Calculations on Ag4Ga3La2Zn in No. 115 with r2SCAN yield an absorption of a small sphere in water (400 to 700 nm) of 27 μm²/μm³ and an absorption of a small sphere in water (700 to 1350 nm) of 5.3 μm²/μm³. With r2SCAN+U, we obtain for KMn2O(HPO4)(PO4) in P21/m an effective density of valence states at 300 K of 1.5e+20 per cm³, a distance to the next valence band of its spin of 0.00 eV and a distance to the valence top of the other spin of 1.07 eV. With r2SCAN with HSE06 band edges, we obtain for F replacing O in O8Sr6Ti in No. 225 (Wyckoff 24e, x = 0.2, y = 0, z = 0) (remark: further charges may be stable; Its formation energy is below zero at every Fermi level, so either the crystal takes up this defect in bulk, or a competing phase that would limit it isn't listed) a zero phonon line (hole capture at charge 0) of 3.70 eV, a relaxation energy (hole capture at charge 0) of 1.13 eV, a mean phonon energy (hole capture at charge 0) of 55 meV, a lower bound on the Huang Rhys factor (hole capture at charge 0) of 20.5, a classical barrier to nonradiative capture (hole capture at charge 0) of 1.47 eV and an emission peak if radiative (hole capture at charge 0) of 2.58 eV. Calculations on S4Sc5Si in No. 87 with r2SCAN yield a volume of 18.3 Å³/atom. With PBEsol, we obtain for K2HgF5 in P4/mmm a lowest optical phonon at the zone centre (negative if imaginary) of -61.90 cm⁻¹. Calculations on Co3Lu2Si5 in No. 15 with r2SCAN yield a formation energy of -0.70 eV/atom. Calculations on the (0 0 1) surface of CrPrSe3 in No. 62 with r2SCAN+rVV10 yield a surface energy of 0.88 J/m2. Calculations on Ni9Al3C in P4/mmm with r2SCAN yield an interband ε2 (0.5 eV) of 54, an interband ε2 (0.75 eV) of 77, an interband ε2 (1 eV) of 67, an interband ε2 (1.25 eV) of 53, an interband ε2 (1.5 eV) of 35 and an interband ε2 (2 eV) of 15. With r2SCAN with HSE06 band edges, we obtain for ZrIr2 on GaAs(110) (remark: this method failed its lab check) an electron barrier of 0.41 eV and a hole barrier of 0.82 eV. With r2SCAN, we obtain for MoNb15 in No. 65 an interband ε2 (0.5 eV) of 55, an interband ε2 (0.75 eV) of 16, an interband ε2 (1 eV) of 11, an interband ε2 (1.25 eV) of 13, an interband ε2 (1.5 eV) of 16 and an interband ε2 (2 eV) of 20. With r2SCAN + spin-orbit coupling, we obtain for hole-type charge carriers in chalcopyrite CdP2Sn (remark: The undoped crystal's own electrons and holes change the coefficient by 10 μV/K or more up to 10¹⁸ per cm³ at 900 K, and the second set's often at heavier doping and lower temperature too. Those values hang on the gap, and on giving electrons and holes the same relaxation time. r2SCAN usually makes a gap too narrow. HSE06 gives these bands a gap of 1.24 eV) a highest power factor over relaxation time (with a coefficient of at least 100 microvolt per K, 300 K) of 12 ×10¹⁰ W/(m K² s). With r2SCAN + spin-orbit coupling, we obtain for n-type carriers in F6In2Si in No. 69 a highest power factor over relaxation time (300 K) of 5.8 ×10¹⁰ W/(m K² s), a highest power factor over relaxation time (600 K) of 17 ×10¹⁰ W/(m K² s) and a highest power factor over relaxation time (900 K) of 34 ×10¹⁰ W/(m K² s).